RbHgMnF$_6$ (space group Imma, #74) by r²SCAN => total spin moment 0.00 μB per formula unit
LiMgPdSn-type CrFeCoGa by r²SCAN (remark: doubtful: the cells may be in different spin or electronic states, so their differences needn't come from the stated change) => net moment 3.89 μB/formula unit
V$_2$SSe$_3$ (space group P3m1, #156) by PBE+D3(BJ) (remark: another spin order may be lower) => net moment 1.58 μB per formula unit
C15 NbCo2 (space group Fd-3m) by r²SCAN => magnetic moment per formula unit 3.34 μB